Computed values

Compound	Symmetry	Functional	Result
Tb₃NiSi₂	Pnma, #62	r2SCAN	total magnetic moment without the 4f contribution 0.90 μB per formula unit; magnetization excluding 4f moments 0.080 T; Fermi-level spin polarization in percent (4f moments excluded) 22
Rb₃Ho₃PaS₈	R3̄m, #166	r2SCAN+rVV10	total magnetic moment without the 4f contribution 0.00 μB per formula unit
TbMnO4	I41/amd	r2SCAN+U	total magnetic moment without the 4f contribution 0.00 μB per formula unit
Dy5Tc2O12	C2/m	r2SCAN	total magnetic moment without the 4f contribution 0.00 μB per formula unit
DyFe₄Ge₂	P4₂/mnm, #136	r2SCAN	total magnetic moment without the 4f contribution 9.86 μB per formula unit; magnetization excluding 4f moments 1.09 T; Fermi-level spin polarization in percent (4f moments excluded) -32
Ca₂ErRuO₆	P2₁/c, #14	r2SCAN	total magnetic moment without the 4f contribution 0.00 μB per formula unit
Ho2Co12P7	P-6	r2SCAN	total magnetic moment without the 4f contribution 6.91 μB per formula unit; magnetization excluding 4f moments 0.33 T; Fermi-level spin polarization in percent (4f moments excluded) 19